Calculated properties

* Cu₂SrO₂ (space group I4₁/amd, No. 141): r²SCAN volume of the unit cell (20 atoms) 292.0 Å³
* W₃CuY₄Sr₈O₂₄ (space group P-1, No. 2): r2SCAN+U+rVV10 volume of the unit cell 550.4 Å³, number of atoms in the cell 40
* WTi₈ (space group I4/mmm, No. 139): HSE06 volume of the unit cell (Z = 2) 308.0 Å³, volume per atom 17.11 Å³
* Cu₂ZrGe (space group Fm-3m, No. 225): PBEsol volume of the unit cell (16 atoms) 236.1 Å³, volume per atom 14.76 Å³
* LiF3 (space group R-3m): PBE volume of the unit cell (hexagonal axes) 141.4 Å³, number of atoms in the cell 12
* SnMoSe4 (space group P-6m2): optB88-vdW volume of the unit cell 145.5 Å³, number of atoms in the cell 6
* VMo5 (space group Cmmm): PET-OMAD-S (machine-learned potential) volume of the unit cell 179.1 Å³, number of atoms in the cell 12
* Nb₂ScYO₈ (space group P2, No. 3): MACE-MPA-0+D3(BJ) (machine-learned potential) volume of the unit cell 146.6 Å³, number of atoms in the cell 12, volume per atom 12.21 Å³
* F (space group Pbca): rVV10 volume of the unit cell (16 atoms) 224.7 Å³
* PdNiSc₂ (space group Fm-3m, No. 225): r²SCAN volume of the unit cell 268.8 Å³, number of atoms in the cell 16
* SnTiRh₂ (space group I4/mmm, No. 139): BEEF-vdW volume of the unit cell 128.2 Å³, number of atoms in the cell 8
* ordered GaP₀.₆₂₅Sb₀.₃₇₅ (space group Pm, No. 6): PBEsol volume of the unit cell (16 atoms) 367.2 Å³, volume per atom 22.95 Å³
* Ti₁₅BaC₁₂S₆ (space group P-31m, No. 162): r²SCAN volume of the unit cell (34 atoms) 456.3 Å³
* Cu2SiTe2Se (space group Cmc21): r2SCANh volume of the unit cell 578.6 Å³, number of formula units Z 4
* BeCu2GeS4 (space group I-42m): r2SCAN+rVV10 volume of the unit cell (16 atoms) 271.5 Å³
* TaGaS₂Se₂ (space group Pm, No. 6): PBE+D3(BJ) volume of the unit cell 131.8 Å³, number of atoms in the cell 6
* Pt₄Ge (space group I4/m, No. 87): r²SCAN volume of the unit cell 155.2 Å³, number of atoms in the cell 10
* AgCo₃ (space group I4/mmm, No. 139): PBE volume of the unit cell 100.8 Å³, number of formula units Z 2, volume per atom 12.60 Å³
* ordered Hf₁.₅Zr₀.₅Ni₂GaSb (space group C2, No. 5): r²SCAN volume of the unit cell (24 atoms) 424.4 Å³
* Zn₂CdTe₂Se (space group Cc, No. 9): HSE06+D3 volume of the unit cell 657.1 Å³, number of formula units Z 4
* RbNTeO₃F₄ (space group P-1, No. 2): HSE06 volume of the unit cell 701.6 Å³, number of formula units Z 4, volume per atom 17.54 Å³
* FrKI2 (space group R-3m): HSE06 volume of the unit cell (hexagonal axes) 645.2 Å³, number of formula units Z 3
* Al₂MgC₂ (space group P3m1, No. 156): r²SCAN volume of the unit cell (5 atoms) 61.30 Å³, volume per atom 12.26 Å³
* GaSc₃C (space group P6₃/mmc, No. 194): HSE12s volume of the unit cell 184.4 Å³, number of formula units Z 2
* sodium tellurate (space group I-42m, No. 121): r²SCAN volume of the unit cell 265.2 Å³, number of formula units Z 2
* chalcopyrite MgSiN2 (space group I-42d): PBEsol volume of the unit cell (Z = 4) 169.8 Å³
* Al₂GaNi₂Si (space group I-42d, No. 122): r²SCAN volume of the unit cell (24 atoms) 341.8 Å³
* SnAlAgTe₂S₂ (space group C2, No. 5): LDA volume of the unit cell (Z = 2) 378.0 Å³
* chalcopyrite lithium gallium telluride (space group I-42d, No. 122): r²SCAN volume of the unit cell (Z = 4) 480.0 Å³
* Fe2Sc3F15 (space group P4/mmm): r2SCAN+U volume of the unit cell 311.4 Å³, number of atoms in the cell 20
* TlNa₂SbO₄ (space group I-42m, No. 121): PBEsol volume of the unit cell 267.0 Å³, number of atoms in the cell 16, volume per atom 16.69 Å³
* Sr2WO5 (space group Pnma): r²SCAN volume of the unit cell (Z = 4) 437.8 Å³